DFT results

| formula | symmetry | theory | magnitude of e²qQ/h at the Al site [MHz] | max. NQR freq. (Al) [MHz] |
|---|---|---|---|---|
| ZrAuAl | P63mc | r²SCAN | 9.56 | 2.87 |